cubic Ru2HfSc (space group Fm-3m, #225) / r2SCAN / number of 3d electrons per scandium atom in filled states 1.8 / scandium 3d band centre (filled states only, Fermi level at zero) -1.97 eV / number of 5d electrons per hafnium atom in filled states 2.9 / hafnium 5d band centre (filled states only, Fermi level at zero) -2.29 eV / number of 4d electrons per ruthenium atom in filled states 7.5 / ruthenium 4d band centre (filled states only, Fermi level at zero) -1.98 eV
monoclinic BaSb2Se4 (space group P21/c, #14), Sb_Se, 4e Wyckoff site, (x, y, z) = (0.4, 0.08, 0.4) / r2SCAN+rVV10 with HSE06 band edges (remark: further charges may be stable) / free-to-bound emission linewidth at room temperature (electron capture in charge state 0) 0.31 eV
monoclinic SrBiO4B (space group P21/c, #14) / r2SCAN / electron Fröhlich coupling constant 2.87 / binding energy of the electron polaron 155 meV / conduction-band polaron mass 1.4 m0 / average ħω_LO 52 meV
adamite (Zn2AsO5H) / r2SCAN / root mean square displacement (RMSD) of As along the crystallographic a axis at 298 K 0.075 Å / rms displacement of As along the b axis at 298 K 0.068 Å / root mean square atomic displacement (As, ∥ c, 298 K) 0.076 Å / root mean square displacement (RMSD) of O along the crystallographic a axis at 298 K 0.100 Å / rms displacement of O along the b axis at 298 K 0.099 Å / root mean square atomic displacement (O, ∥ c, 298 K) 0.112 Å
PaSc (space group P-6m2) / r2SCAN+rVV10, for the best-conducting or the mean polarisation / energy of the first plasmon for the polarisation of highest conductivity or averaged over polarisations 13.73 eV
BaCaB4F16 (space group C2/m) / r2SCAN+rVV10 (remark: doubtful) / orientationally averaged effective hole mass (harmonic average) 4.556 m0
monoclinic Hg2P3Cl (space group C2/c, #15), V_Cl / r2SCAN with HSE06 band edges / (+/-) charge transition level above the VBM 1.14 eV / (+/-) charge transition level below the CBM 0.60 eV
orthorhombic Sn4PdIrCa2 (space group Amm2, #38) / r2SCAN / NN Ir–Sn separation 2.75 Å / NN Pd–Sn separation 2.77 Å / NN Ca–Pd separation 3.03 Å / NN Ca–Ir separation 3.04 Å
54.1HfO2–17.6Al2O3–28.2SiO2 glass (mol%) / r2SCAN with HSE06's shift (remark: a learned potential made the glass) / calculated E_Tauc 5.832 eV / refractive index at 633 nm 1.848
Li10GeP2S12 (space group P42mc) / r2SCAN+SOC / electron effective mass m* 0.47 m0
triclinic Ag4TeS7 (space group P1, #1) / r2SCAN / bulk modulus B 31 GPa
rhombohedral AlGaO3 (space group R32, #155) / r2SCAN / root mean square atomic displacement (Ga, ∥ c, 298 K) 0.060 Å / r.m.s. amplitude of thermal vibration of Ga transverse to the c-axis at T = 298 K 0.055 Å / root mean square atomic displacement (Al, ∥ c, 298 K) 0.058 Å / r.m.s. amplitude of thermal vibration of Al transverse to the c-axis at T = 298 K 0.056 Å / root mean square atomic displacement (O, ∥ c, 298 K) 0.064 Å / r.m.s. amplitude of thermal vibration of O transverse to the c-axis at T = 298 K 0.059 Å
rhombohedral Ir2TiHfLi2GeSi (space group R3m, #160) / HSE06 / calculated bandgap 1.9 eV
monoclinic ScBiS3 (space group P21/m, #11), Zr_Sc, growth conditions most conducive to defect formation / r2SCAN+rVV10 with HSE06 band edges / ΔE_f(q = +1) with the Fermi energy at the VBM -1.09 eV / ΔE_f(q = 0) with the Fermi energy at the VBM 0.70 eV
tetragonal MoWLu2 (space group P4mm, #99) / PBEsol / E_form 0.1 eV per atom
MnCo4Al5 (space group P4/mmm) / r2SCAN / intraband plasma frequency 3.59 eV / rms Fermi velocity ⟨v_F²⟩^(1/2) 4.43 ×10⁵ m/s / λ × ρ_0 17.9 ×10⁻¹⁶ Ω m² / min. plasma freq. 1.75 eV / largest intraband plasma frequency 4.21 eV / figure of merit ρλ along the optimal transport axis 12.8 ×10⁻¹⁶ Ω m²
tetragonal La8Sb5Se (space group I-4, #82) / r2SCAN+rVV10 / 11 component of the elastic stiffness tensor in Voigt notation 118 GPa / 12 component of the elastic stiffness tensor in Voigt notation 41.4 GPa / 13 component of the elastic stiffness tensor in Voigt notation 30.0 GPa / 33 component of the elastic stiffness tensor in Voigt notation 106 GPa / 44 component of the elastic stiffness tensor in Voigt notation 23.1 GPa / 66 component of the elastic stiffness tensor in Voigt notation 25.6 GPa
monoclinic Li2Cr2O7·2H2O (space group C2/c, #15) / r2SCAN / static dielectric constant 7
TlAgTe (space group Pnma) / HSE06 / calculated minimum direct energy gap 1.21 eV / calculated band gap including spin-orbit coupling 0.81 eV / calculated min. direct gap (incl. SOC) 0.93 eV
γ-triphosphorus pentanitride, positive charge carriers (holes) / r2SCAN+SOC / Seebeck coefficient at 600 K and a carrier concentration of 1e+18 cm⁻³ 725 μV/K / Seebeck coefficient at 600 K and a carrier concentration of 1e+19 cm⁻³ 527 μV/K / Seebeck coefficient at 600 K and a carrier concentration of 1e+20 cm⁻³ 330 μV/K / Seebeck coefficient at 600 K and a carrier concentration of 1e+21 cm⁻³ 141 μV/K
KYRuH6 (space group F-43m), neutral Y vacancy, 72-atom cell / PBEsol / total magnetic moment per cell 3 Bohr magnetons / maximum site-projected spin moment 0.297 Bohr magnetons
TiNb3Te6 (space group P6322), (0001) surface / r2SCAN+rVV10 / surface formation energy 0.8 J m-2
rhombohedral Fe12NdB6 (space group R-3m, #166) / r2SCAN / E_form -0.2 eV per atom
largely disordered BePb deposited on a-HfSiO4, with 7 O/nm² at the interface / r2SCAN with HSE06 band edges (remark: a learned potential made the glass; doubtful) / Schottky barrier Φ_p 4.165 eV
HfPtSi (space group Pnma), neutral Hf vacancy, Hf-rich / r2SCAN / ΔE_f 3.6 eV
cubic Ir3La3Sb4 (space group I-43d, #220), Ir-193 Moessbauer spectrometry / r2SCAN / Ir Mössbauer isomer shift with respect to iridium metal 0.09 mm/s
CsK2HgBr5 (space group Immm) / r2SCAN+rVV10 / electron effective mass m* 0.62 m0
rhombohedral strontium digermanide (space group R-3m, #166) / PBEsol (remark: doubtful) / phonon-limited basal-plane resistivity at room temperature 50.20 μΩ-cm / e-ph resistivity at room temperature (I ∥ c) 24.69 μΩ-cm / electron-phonon coupling strength λ 0.117 / electron MFP at room temperature 17.03 nm
SrMgSi2P4 (space group I-4) / r2SCAN / energy spacing of the two uppermost valence bands 0.34 eV
cubic MgCs6Br8 (space group Fm-3m, #225) / r2SCAN+rVV10 / E_form -1.9 eV per atom
orthorhombic ZnBaSe2 (space group Pmc21, #26) / r2SCAN+rVV10 / hull distance 94 meV atom⁻¹ / cohesive energy 3.86 eV per atom / density 5.20 g/cc
monoclinic BaBiO3 (space group C2/m), electrons / r2SCAN+SOC (remark: The undoped crystal's own electrons and holes change the coefficient by 10 μV/K or more up to 10¹⁸ per cm³ at 300 K, up to 10¹⁹ at 600 K and up to 10²⁰ at 900 K, and the second set's often at heavier doping and lower temperature too. Those values hang on the gap, and on giving electrons and holes the same relaxation time. r2SCAN usually makes a gap too narrow. HSE06 gives these bands a gap of 0.59 eV) / Seebeck coefficient at 900 K and a carrier concentration of 1e+18 cm⁻³ -60 μV/K / Seebeck coefficient at 900 K and a carrier concentration of 1e+19 cm⁻³ -89 μV/K / Seebeck coefficient at 900 K and a carrier concentration of 1e+20 cm⁻³ -165 μV/K / Seebeck coefficient at 900 K and a carrier concentration of 1e+21 cm⁻³ -70 μV/K